With r2SCAN, we obtain for a random substitutional alloy of ZrGeₓSi₁₋ₓO₄ (x = 0.5) (I4₁/a) a volume of 10.2 Å^3/atom.
Calculations on trigonal Ta₂MoSe₃Te₃ (P3m1) with LDA yield a volume of 22.7 Å^3/atom.
With r2SCAN, we obtain for orthorhombic Hf₄N (Cmce) (under 10 GPa pressure) a volume of 17.3 Å^3/atom.
With r²SCAN+U, we obtain for monoclinic NiCo₂As₂O₈ (C2/m) a volume of 10.7 Å^3/atom.
With r2SCAN, we obtain for a random alloy of Y0.208In1.792O3 (Ia-3) a volume of 13.3 Å^3/atom.
Calculations on tetragonal Pt₉MnLi₂ (P4/mmm) with r2SCAN yield a volume of 14.5 Å^3/atom.
With r2SCAN, we obtain for orthorhombic FrSiH₃ (Pnma) a volume of 22.3 Å^3/atom.
With r2SCAN, we obtain for trigonal NbZrCAs (P3̄m1) (P3̄m1 ordering, 10% unlike pairs) a volume of 15.3 Å^3/atom.